First-principles data

1. InGa4Al(010) surface (No. 12), slab thickness = 9.6 Å: r²SCAN (remark: doubtful: it includes the strain energy of another functional's geometry) specific surface energy 0.48 J m⁻²
2. U3TiGe5 (P63/mcm), (11-20) surface: r²SCAN specific surface energy 1.37 J m⁻²
3. BeTl2SiTe4 (I-42m), (100) surface, 4.2 Å film: GGA-PBEsol specific surface energy 0.25 J m⁻²
4. MgTe(010) surface (No. 59), slab thickness = 7.0 Å: BLYP specific surface energy 0.21 J m⁻²